Simulation summary

Formula  Symmetry  Functional  Remark  Unit cell volume (Z = 4) [Å³]
AuMn4Tb  F-43m  PBEsol  not the ground state  337.9